First-principles data

PET-OMat-S (machine-learned potential) run on Cu3Ni3Sn2 (Fmmm) finished: volume of the unit cell = 435.0 Å³, number of formula units Z = 4
r2SCAN+rVV10 run on Fe3Sb2O4Br4 (No. 64) finished: volume of the unit cell (Z = 4) = 1108 Å³
DFT-PBEsol run on V3C2 (No. 167) finished: volume of the unit cell (hexagonal axes, 30 atoms) = 299.5 Å³, volume per atom = 9.985 Å³
DFT-PBEsol run on NaAg3TiS4 (No. 215) finished: volume of the unit cell (9 atoms) = 209.0 Å³, volume per atom = 23.22 Å³